First-principles data

SrAl4 in I4/mmm, tetragonal by r2SCAN → root-mean-square Fermi speed ⟨v_F²⟩^(1/2) 8.22 10⁵ m/s, plasma frequency for light polarized along a 5.06 eV, unscreened plasma frequency along b 5.06 eV, ω_p (E ∥ c) 2.43 eV
Sc2RuRh in Fm-3m, cubic by r2SCAN → root-mean-square Fermi speed ⟨v_F²⟩^(1/2) 7.61 10⁵ m/s, plasma frequency for light polarized along a 6.46 eV, unscreened plasma frequency along b 6.46 eV, ω_p (E ∥ c) 6.46 eV